At the r²SCAN+rVV10 level, orthorhombic Fr2AgBi in Cmcm shows an E_hull of 0.0 meV/atom, a calculated density of 7.14 g cm⁻³ and a formation energy with SOC of -0.375 eV/atom.
At the r²SCAN+rVV10 level, monoclinic Rb2Dy2US6 in C2/m (remark: 4f levels left out) shows an E_hull of 7 meV/atom, a calculated density of 4.76 g cm⁻³ and a net moment of the non-4f electrons of 0.00 μB per formula unit.
According to r²SCAN+rVV10, Cs2AmCl8 in C2/m has an E_hull of 36 meV/atom, a cohesive energy Ec of 3.15 eV/atom, a calculated density of 3.54 g cm⁻³ and a formation energy with SOC of -1.846 eV/atom.
At the r²SCAN+U level, Ca2CoTe4O10Cl2 in P-1 shows an E_hull of 0.0 meV/atom, a calculated density of 4.60 g cm⁻³ and a formation energy with SOC of -1.752 eV/atom.
At the DFT-r2SCAN level, trigonal AgNbTeO6 in P-31c shows an E_hull of 37 meV/atom, a cohesive energy Ec of 4.74 eV/atom, a calculated density of 5.72 g cm⁻³ and a formation energy with SOC of -1.549 eV/atom.
At the r²SCAN+rVV10 level, tetragonal Cs2SnBrCl3 in I4mm shows an E_hull of 24 meV/atom, a cohesive energy Ec of 3.29 eV/atom, a calculated density of 3.57 g cm⁻³ and a formation energy with SOC of -1.791 eV/atom.
At the DFT-r2SCAN level, rhombohedral Li4Sc3PuSe8 in R-3m shows an E_hull of 15 meV/atom, a cohesive energy Ec of 4.41 eV/atom, a calculated density of 4.99 g cm⁻³ and a formation energy with SOC of -1.793 eV/atom.
According to r²SCAN+rVV10, monoclinic SrLaCuSe3 in P21/m has an E_hull of 47 meV/atom, a cohesive energy Ec of 4.87 eV/atom and a calculated density of 5.37 g cm⁻³.
According to r²SCAN+U, orthorhombic In2VO5 in Cmcm has an E_hull of 92 meV/atom and a calculated density of 5.69 g cm⁻³. When In2VO5 (Pnma) is measured, the density is 6.52 g/cm³ (single crystal, measured density).
At the DFT-r2SCAN level, Ba2HoCu3O6 in P4/mmm (remark: 4f levels left out) shows an E_hull of 0.0 meV/atom, a calculated density of 6.89 g cm⁻³ and a net moment of the non-4f electrons of 0.00 μB per formula unit.
At the r²SCAN+U+rVV10 level, monoclinic KCoRhCl6 in C2 shows an E_hull of 25 meV/atom and a calculated density of 3.01 g cm⁻³.
According to DFT-r2SCAN, RbAg2TiF8 in P-1 has an E_hull of 70 meV/atom, a cohesive energy Ec of 4.08 eV/atom and a calculated density of 4.23 g cm⁻³.
At the r²SCAN+rVV10 level, triclinic C14H11LiO4 in P-1 shows an E_hull of 153 meV/atom, a cohesive energy Ec of 5.27 eV/atom and a calculated density of 1.45 g cm⁻³.
At the r²SCAN+rVV10 level, tetragonal Rb3Sn2I5Br2 in I4/mmm shows an E_hull of 79 meV/atom, a cohesive energy Ec of 2.79 eV/atom, a calculated density of 3.87 g cm⁻³ and a formation energy with SOC of -1.139 eV/atom.
According to r²SCAN+rVV10, monoclinic Ba6AuO2 in C2/c has an E_hull of 55 meV/atom, a cohesive energy Ec of 3.92 eV/atom, a calculated density of 4.43 g cm⁻³ and a formation energy with SOC of -1.379 eV/atom.
At the r²SCAN+rVV10 level, rhombohedral Tl3Sc3PaSe8 in R-3m shows an E_hull of 21 meV/atom, a cohesive energy Ec of 4.68 eV/atom, a calculated density of 6.39 g cm⁻³ and a formation energy with SOC of -1.442 eV/atom.